At the GGA-PBEsol level, orthorhombic ordered SrNi2Mg1.5Zn1.5 (Cmmm) shows a DOS near EF (about ±0.4 eV) of 0.496 states/eV per atom. At the r2SCAN+rVV10 level, monoclinic C3H5Cl3MnN2 (C2/c) shows an energy above hull (E_hull) of 192 meV atom⁻¹, an atomization energy per atom of 4.22 eV per atom and a calculated density of 2.10 g/cm^3. At the r²SCAN level, orthorhombic PdAsS (Pca21) shows a ρ × λ (worst axis) of 23.0 ×10⁻¹⁶ Ω m². At the r2SCAN with HSE06 band edges level, Si(111) with a ScAg overlayer (remark: this method failed its lab check) shows a barrier height ΦBn of 0.20 eV and a barrier height ΦBp of 0.91 eV. According to GGA-PBEsol, Sb replacing Bi (Sb_Bi) in rhombohedral MgIn8Bi6 (R-3) (1 out of 12) has a DOS near EF (about ±0.4 eV) of 0.407 states/eV per atom. According to r²SCAN, Pd3AuBi2Sb6 (R-3) has a magnitude of the Bi quadrupole coupling constant of 29.1 MHz, a highest ν_NQR(Bi) of 4.85 MHz, a Vzz(Sb) of -8.29 ×10²¹ V/m², an asymmetry parameter η of the Sb EFG tensor of 0.91, a magnitude of the Sb quadrupole coupling constant of 109 MHz and a highest ν_NQR(Sb) of 29.2 MHz. According to r2SCAN+rVV10 with HSE06 band edges, O replacing I (O_I) in orthorhombic PbIBr (Pnma) (remark: further charges may be stable) has an acceptor ionization energy (0/−) of 0.73 eV and a transition level ε(0/−) measured down from the CBM of 2.53 eV. According to r²SCAN, orthorhombic Ba3Ga4Sn4 (Immm) has an electron occupation of the 5p subshell per barium atom of 6.0, a mean energy of the filled barium 5p states measured from the Fermi level of -14.19 eV, an electron occupation of the 4s subshell per gallium atom of 1.2, a mean energy of the filled gallium 4s states measured from the Fermi level of -6.92 eV, an electron occupation of the 4p subshell per gallium atom of 2.5 and a mean energy of the filled gallium 4p states measured from the Fermi level of -3.23 eV. According to PBEsol+D3(BJ), rhombohedral GaGeSe (R-3m) has a calculated lowest direct band-gap energy E_dir of 0.192 eV. According to r²SCAN, rhombohedral Rb2PbHf3O8 (R3m) has an energy above hull (E_hull) of 62 meV atom⁻¹, an atomization energy per atom of 6.22 eV per atom, a calculated density of 7.04 g/cm^3 and a ΔHf (incl. SOC) of -2.904 eV per atom. According to r2SCAN+rVV10, amorphous Ta0.53Ti0.28Nb0.11Si0.08Ox (remark: a learned potential made the glass) has a clamped-ion relative permittivity of 4.51 and a static relative permittivity of 21.4. According to r²SCAN, Ca2Zn(PO4)2·2H2O (P-1) has an energy above hull (E_hull) of 0.0 meV atom⁻¹, an atomization energy per atom of 4.91 eV per atom and a calculated density of 3.33 g/cm^3. According to HSE06+D3, rhombohedral PtO2 (R-3m) has a calculated lowest direct band-gap energy E_dir of 3.705 eV. According to r2SCAN+rVV10 with HSE06 band edges, a Sb antisite on the Se site (Sb_Se) in monoclinic Sb2Se3 (C2/m) (4i site at (0.47, 0, 0.71), under the growth conditions most favorable for the defect) has a charge-state 0 formation energy (EF at the VB maximum) of 0.93 eV and a charge-state -1 formation energy (EF at the VB maximum) of 0.93 eV. According to HSE, Tl replacing In (Tl_In) in amorphous indium-gallium-zinc-oxygen (14.3 at.% In, 14.3 at.% Ga, 14.3 at.% Zn and 57.1 at.% O) (site-to-site average) (remark: this method failed its lab check; a learned potential made the glass; the carrier often lies away from the defect) has a transition level ε(+/0) measured from the VBM of 0.44 eV and a donor ionization energy (+/0) of 2.25 eV. At the HSE level, the (110) surface of Cs2AgGaCl6 (Fm-3m) (7.2 Å film) shows a specific surface energy of 0.15 J/m². At the HSE12s level, Ge replacing Zn (Ge_Zn) in LiNbO3-type ZnTiO3 (1 out of 8) shows a calculated max. energy gap near EF of 2.391 eV and a calculated E_LUMO − E_HOMO of 2.386 eV. Experiment gives undoped ZnTiO3 (R-3) a band gap of 3.1 eV. According to r2SCAN+U, orthorhombic Ti3O5 (Cmc21) has a heat of formation of -3.22 eV per atom. Measurements on Ti3O5 (α) find a formation enthalpy of -2456 kJ/mol (298 K). According to r²SCAN, tetragonal AgPN2 (I-42d) (calculated at 300 K) has a third- to second-order force ratio F3/F2 in percent at classical thermal displacements of 13, a percentage share of four-phonon interactions in the scattering of heat-conducting phonons of 20 and a coherences' conductivity κC as a percentage of total lattice thermal conductivity of 2. According to r2SCAN+rVV10, amorphous Si0.75Y0.25Ox (remark: a learned potential made the glass) has a vibrational specific heat (harmonic, T = 100 K) of 0.239 kJ/(kg K), a vibrational specific heat (harmonic, T = 150 K) of 0.366 kJ/(kg K), a vibrational specific heat (harmonic, T = 200 K) of 0.469 kJ/(kg K), a vibrational specific heat (harmonic, T = 250 K) of 0.553 kJ/(kg K), a vibrational specific heat (harmonic, T = 300 K) of 0.621 kJ/(kg K) and a vibrational specific heat (harmonic, T = 400 K) of 0.724 kJ/(kg K). At the r²SCAN level, CaSnTeO6 (P312) shows a specific isochoric heat capacity cv at T = 298 K of 0.431 kJ/(kg K). According to r²SCAN, orthorhombic Ba3B2N4 (P212121) (calculated at 300 K) has a phonon frequency at 50% of cumulative κ_lat (grain size 100 nm) of 39 1/cm and a phonon frequency at 90% of cumulative κ_lat (grain size 100 nm) of 109 1/cm. At the r²SCAN level, tetragonal CaZrV2O8 (I-4m2) (remark: signs depend on the cell's orientation) shows a SHG coefficient d31 of -3.54 pm/V. At the HSE06+SOC level, electrons as charge carriers in tetragonal CuAlGeTe4 (I-4) shows a peak τ-scaled power factor σS²/τ at 300 K of 3.7 ×10¹⁰ W/(m K² s), a peak τ-scaled power factor σS²/τ at 600 K of 14 ×10¹⁰ W/(m K² s) and a peak τ-scaled power factor σS²/τ at 900 K of 25 ×10¹⁰ W/(m K² s).